Calculated properties

Formula, Symmetry, Case, Method, Remark, Result
Ag2IBr, I-42d, -, DD-r²SCANH with spin-orbit coupling, -, theoretical VBM–CBM gap 3.0 eV
"Fm-3m Al(100) on Fm-3m CaO(100), fit 2", -, -, r²SCAN+rVV10, this method failed a lab check: work of separation, work of separation per unit area 0.806 J/m2
NiLaO6Br, P312, ↑↑↓ spin order, revPBE0, -, net magnetization 0.1 μB/atom
Cr2ZnSe2S2, F-43m, T = 300 K, DFT-r2SCAN, -, third-order force as a percentage of the second-order force for classical thermal displacements 17; percent of heat-carrying phonon scattering due to four-phonon processes 5; coherences' conductivity κC as a percentage of total lattice thermal conductivity 1